When Au4 Co1 Cu3 in P3m1 is calculated with PET-OMat-S (machine-learned potential), the unit cell volume is 121.1 Å³, the number of atoms in the cell is 8 and the volume per atom is 15.13 Å³. When LiCuBe4 in F-43m is calculated with r²SCAN, the unit cell volume is 219.1 Å³ and the number of atoms in the cell is 24. We ran HSE on Mg2Mn2Nb2O9 in P-3c1 and found that its unit-cell volume is 336.0 Å³ and its number of formula units Z is 2. When C1 Ga1 Mo2 in R-3m is calculated with HSE12s, the unit cell volume (hexagonal axes) is 159.2 Å³ and the number of formula units Z is 3. We ran r²SCAN0 on B20 RuGe and found that its volume of the conventional unit cell (Z = 4) is 111.0 Å³. We ran GGA-PBEsol on Pt2Ni2GeSi3 in Pm and found that its unit cell volume is 108.9 Å³ and its number of atoms in the cell is 8. When Ca1 O5 Si2 in P21/c is calculated with r²SCAN+rVV10, the cell volume V (Z = 4) is 385.0 Å³. When ilmenite-type ZnGeO3 in R-3 is calculated with PET-OMAD-S+D3(BJ) (machine-learned potential), the cell volume (hexagonal axes) is 292.4 Å³ and the number of atoms in the cell is 30. When Cu3 Mg1 Ni2 in R-3m is calculated with MACE-MPA-0 (machine-learned potential), the cell volume (hexagonal axes, 36 atoms) is 444.0 Å³. When ferroelectric CsH2AsO4 is calculated with r²SCAN, the volume of the conventional unit cell (Z = 8) is 1024 Å³ and the volume per atom is 16.00 Å³. We ran r²SCAN on Ir1 Nb1 O6 Sr2 in R32 and found that its unit cell volume (hexagonal axes) is 762.6 Å³ and its number of formula units Z is 6. When Cd3Be5S4Se4 in P3m1 is calculated with HSE, the unit-cell volume (16 atoms) is 313.3 Å³ and the volume per atom is 19.58 Å³. When TiMn in Pm-3m is calculated with r²SCAN, the cell volume V is 27.88 Å³ and the number of formula units Z is 1. When Cs3 Mo2 O8 Tl1 in P-3m1 is calculated with r²SCAN, the conventional cell volume is 312.3 Å³ and the number of formula units Z is 1. When Be4 Mo1 O7 in P63mc is calculated with r²SCAN, the volume of the unit cell (Z = 2) is 217.9 Å³. When CuAg2C3N3S3 in Cm is calculated with GGA-PBEsol, the unit cell volume is 474.8 Å³ and the number of atoms in the cell is 24. We ran SevenNet-l3i5 (machine-learned potential) on HfV3N4 in P4/mmm and found that its cell volume V (Z = 1) is 76.49 Å³. When Al1 Au2 Pd5 in I4/mmm is calculated with r²SCAN, the unit cell volume (Z = 2) is 245.1 Å³ and the volume per atom is 15.32 Å³. When Bi2 Cd1 K2 Sr1 in Pmc21 is calculated with r²SCAN+rVV10, the unit cell volume (Z = 2) is 418.8 Å³. When C15 ScNi2 is calculated with vdW-DF3-opt2, the unit cell volume (24 atoms) is 321.6 Å³ and the volume per atom is 13.40 Å³. When Ba3 Ca1 Sr4 in Immm is calculated with r²SCAN, the cell volume V is 952.2 Å³ and the number of formula units Z is 2. When Ag1 Br6 Cs2 Rh1 in Fm-3m is calculated with r²SCAN+rVV10, the volume of the unit cell (Z = 4) is 1193 Å³. We ran r²SCAN+rVV10 on C7 Pb1 Si4 in Amm2 and found that its unit cell volume is 350.7 Å³ and its number of atoms in the cell is 24. We ran rVV10 on Cl1 H6 I1 O2 in R3m and found that its unit cell volume (hexagonal axes, Z = 3) is 413.5 Å³ and its volume per atom is 13.78 Å³. When Au2 N3 P1 Rb2 Ti2 in Fmm2 is calculated with PW91, the conventional cell volume (40 atoms) is 984.4 Å³. When O7 Ta2 Zr1 in P21/c is calculated with r²SCAN+rVV10, the unit cell volume is 945.6 Å³ and the number of atoms in the cell is 80. When rock-salt NaF in Fm-3m is calculated with GGA-PBE, the unit cell volume is 103.6 Å³ and the number of atoms in the cell is 8. When Fe1 H1 O2 in Pca21 is calculated with r²SCAN+rVV10, the unit cell volume is 125.0 Å³ and the number of atoms in the cell is 16. We ran r²SCAN+rVV10 on Pb1 S3 Zn2 in Pmn21 and found that its cell volume V is 268.6 Å³ and its number of formula units Z is 2. We ran HSE on Cd5 Pt1 in Cmmm and found that its cell volume (Z = 2) is 234.9 Å³. When Li1 Na1 Te2 Zn1 in P3m1 is calculated with PET-MAD-S 1.6+D3(BJ) (machine-learned potential), the cell volume is 125.5 Å³ and the number of formula units Z is 1. We ran MS1 on hexagonal LiO in P63/mmc and found that its cell volume (8 atoms) is 63.50 Å³.